[LDA] In2BNP2 [Cm]: cell volume = 199.8 Å³, number of formula units Z = 2